We ran r²SCAN+rVV10 with HSE06 band edges on the P4_2/mnm TaO2(100)/Fm-3m CaO(100) interface (remark: this method failed a lab check: a barrier's change between two metals on one substrate) and found that its n-type SBH is 4.47 eV and its p-type SBH is 0.843 eV.
When Zr3Ir on GaN(000-1) is calculated with r²SCAN with HSE06 band edges (remark: this method failed its lab check), the n-type SBH is 0.67 eV and the p-type SBH is 2.49 eV.
When the BP(110)–W interface is calculated with r²SCAN with HSE06 band edges (remark: this method failed a lab check: a barrier's change between two contacts on one III–V crystal; this method failed a lab check: a barrier's change between two nitrides or other such compounds on Si or Ge), the n-type SBH is 1.17 eV and the p-type SBH is 0.776 eV.
We ran r²SCAN with HSE06 band edges on the GaN(0001)–GdB2 interface (remark: this method failed its lab check; 4f levels left out) and found that its n-type SBH is 1.24 eV and its p-type SBH is 1.91 eV.
We ran r²SCAN with HSE06 band edges on FeGe on AlN(0001) (remark: this method failed its lab check) and found that its n-type SBH is 2.10 eV and its p-type SBH is 3.51 eV.